compound & symmetry & theory & remark & result \\
\hline
ScZrRuFe & F-43m & DFT-PBEsol & without LO-TO splitting & top zone-centre optical mode 262 cm-1 \\
Ti$_4$SiN$_2$S & P-6m2 & DFT (r2SCAN) & - & highest S NQR frequency 2.92 MHz \\
Eu$_2$NiPdGa$_4$ & Amm2 & DFT (r2SCAN) & - & EFG V$_{zz}$ (Ni) -2.78 ×10²¹ V/m²; Ni-site field-gradient asymmetry parameter 0.20; absolute value of the nuclear quadrupole coupling constant of nickel 10.9 MHz; highest Ni NQR frequency 5.49 MHz; EFG V$_{zz}$ (Pd) 6.49 ×10²¹ V/m²; Pd-site field-gradient asymmetry parameter 0.03 \\
(11-23)-oriented HgGa$_4$As$_4$Se surface & R3m & r2SCAN+rVV10 & - & surface formation energy 0.78 J/m^2 \\